DFT results

DFT-PBEsol predicts that GaZn2KSe4 in I-4 has a cell volume (Z = 2) of 420.7 Å³.
DFT-PBE predicts that LuRbS2 in R-3m has a cell volume (hexagonal axes) of 319.4 Å³ and a number of atoms in the cell of 12.
DFT (r2SCAN) predicts that CrNaRbO4 in P31c has a unit-cell volume (14 atoms) of 258.4 Å³.
DFT (r2SCAN) gives Na3LiTe2 in P-4m2 a cell volume of 179.4 Å³ and a number of formula units Z of 1.